DFT results

* ZrRuZn2 (P4/mmm): AM05 conventional cell volume 61.50 Å³, number of atoms in the cell 4
* Pt2Cu4Al (R3m): EAM (force field) unit cell volume (hexagonal axes, 21 atoms) 283.2 Å³
* Ga$_2$Mg$_2$O$_5$ (R3m, rhombohedral): DFT (r2SCAN) volume of the conventional unit cell (hexagonal axes) 293.8 Å³, number of atoms in the cell 27
* TiZnMnO$_4$ (Imma, orthorhombic): SevenNet-0 (machine-learned potential) unit cell volume 324.4 Å³, number of atoms in the cell 28
* Pb$_3$Li$_8$ (R$\bar{3}$m, rhombohedral): DFT (r2SCAN) unit-cell volume (hexagonal axes, Z = 3) 623.7 Å³
* Lu4SiS3 (I4/mmm): DFT (PBEsol) volume of the conventional unit cell 314.2 Å³, number of formula units Z 2, volume per atom 19.64 Å³
* GaAu2Cu9 (P-3m1): optPBE-vdW conventional cell volume 162.2 Å³, number of formula units Z 1
* scandium mononitride (ScN) (P$\bar{6}$m2, hexagonal): DFT (PBEsol) unit cell volume 22.88 Å³, number of formula units Z 1, volume per atom 11.44 Å³
* Ni$_3$Cu$_3$Pt$_4$Ir$_4$ (P1, triclinic): DFT (PBEsol) unit cell volume 183.6 Å³, number of atoms in the cell 14
* Th$_3$Ba$_2$As$_3$S$_2$ (I4/mmm, tetragonal): r²SCAN+rVV10 cell volume (20 atoms) 570.8 Å³
* CdYbNa$_2$Sb$_2$ (Pmc2$_1$, orthorhombic): r²SCAN+rVV10 conventional cell volume 324.1 Å³, number of formula units Z 2
* NiKH$_3$ (Pm$\bar{3}$m, cubic): r²SCAN+rVV10 conventional cell volume 48.15 Å³, number of atoms in the cell 5, volume per atom 9.630 Å³